FeCo$_2$Ni$_3$ in P2$_1$/m by r2SCAN -> volume 10.8 Å³/atom
Ba2LuO3F in P4/nmm by HSE06 -> volume 18.1 Å³/atom
Ti$_2$VTa$_3$Ge$_3$ in Amm2 by optPBE-vdW -> volume 16.3 Å³/atom
Y$_3$GaO in Pm$\bar{3}$m by MS2 -> volume 20.4 Å³/atom
In3Al2BAs6 in P3m1 by GFN1-xTB (tight binding) -> volume 22.8 Å³/atom
Ir2O3 in R-3c by LDA -> volume 10.7 Å³/atom
V$_2$Zn$_3$ in I4/mmm by r2SCAN -> volume 13.8 Å³/atom
MoCu$_3$Co$_2$ in P$\bar{6}$m2 by MACE-MPA-0 (machine-learned potential) -> volume 12.3 Å³/atom
K2AgIrCl6 in R-3, no. 148 by r²SCAN+rVV10 -> volume 24.0 Å³/atom
Rb$_3$(SO$_4$)F in I4/mcm by r2SCAN -> volume 18.1 Å³/atom
Mg$_3$Sc$_3$Cu$_2$ in P$\bar{6}$2m by r²SCAN+rVV10 -> volume 20.0 Å³/atom
LaAgIn$_5$ in P4/mmm by HISS+SOC -> volume 25.7 Å³/atom